{"formula": "Co4Ga3Ge", "sg": "P4/mmm", "xc": "r²SCAN+rVV10", "total magnetization [μB per formula unit]": 2.33}
{"formula": "monoclinic Ge3 Hf7 O20", "sg": "C2", "xc": "r2SCAN", "net magnetic moment [μB per formula unit]": 0.00}